Calculated properties

triclinic Ag2BaGeSSe3 [P1, no. 1], ε_[100] = +2%, uniaxial
functional: HSE06
minimum optical phonon frequency ω_min at the Γ point (imaginary modes negative): 32.26 cm-1

L21 AlCo2Ti, +2% axial strain along [110] at fixed cross-section
functional: EAM (force field)
minimum optical phonon frequency ω_min at the Γ point (imaginary modes negative): 156.6 cm-1

trigonal zirconium molybdate [P-3m1, no. 164]
functional: r2SCAN+D3(BJ)
minimum optical phonon frequency ω_min at the Γ point (imaginary modes negative): 17.75 cm-1

In3AlN4 [R3m]
functional: MACE-MPA-0 (machine-learned potential)
minimum optical phonon frequency ω_min at the Γ point (imaginary modes negative): 62.77 cm-1